[r2SCAN+rVV10] Mg2TeS (R3m): rms displacement along one axis at 0 K (Mg) = 0.062 Å, rms displacement along one axis at 0 K (Te) = 0.044 Å, rms displacement along one axis at 0 K (S) = 0.056 Å
[r2SCAN] RhRuF6 (rhodium ruthenium fluoride) (R-3): rms displacement along one axis at 0 K (Rh) = 0.032 Å, rms displacement along one axis at 0 K (Ru) = 0.032 Å, rms displacement along one axis at 0 K (F) = 0.059 Å
[r2SCAN] Rb3(CO3)F (R-3c): rms displacement along one axis at 0 K (Rb) = 0.055 Å, rms displacement along one axis at 0 K (C) = 0.062 Å, rms displacement along one axis at 0 K (O) = 0.079 Å, rms displacement along one axis at 0 K (F) = 0.070 Å
[r2SCAN] BaSb2B2O7 (R32): rms displacement along one axis at 0 K (Ba) = 0.041 Å, rms displacement along one axis at 0 K (Sb) = 0.035 Å, rms displacement along one axis at 0 K (B) = 0.052 Å, rms displacement along one axis at 0 K (O) = 0.061 Å
[r2SCAN] LiSrAs (lithium strontium arsenide) (Pnma): rms displacement along one axis at 0 K (Li) = 0.093 Å, rms displacement along one axis at 0 K (Sr) = 0.045 Å, rms displacement along one axis at 0 K (As) = 0.044 Å
[r2SCAN] Heusler Au2ZrIn: rms displacement along one axis at 0 K (Au) = 0.040 Å, rms displacement along one axis at 0 K (Zr) = 0.040 Å, rms displacement along one axis at 0 K (In) = 0.040 Å
[r2SCAN] Ca2FeN2 (calcium iron nitride) (C2/m): rms displacement along one axis at 0 K (Ca) = 0.047 Å, rms displacement along one axis at 0 K (Fe) = 0.041 Å, rms displacement along one axis at 0 K (N) = 0.058 Å
[r2SCAN] Ba2HfZrO6 (barium hafnium zirconium oxide) (Fm-3m): rms displacement along one axis at 0 K (Ba) = 0.037 Å, rms displacement along one axis at 0 K (Hf) = 0.026 Å, rms displacement along one axis at 0 K (Zr) = 0.031 Å, rms displacement along one axis at 0 K (O) = 0.063 Å